Calculated properties

Crystal & Symmetry & Functional & Unit cell volume [Å³] & Number of atoms in the cell & Volume per atom [Å³] \\
\hline
AlAuSr$_2$ & Amm2 & HSE06 & 258.4 & 8 & 32.30 \\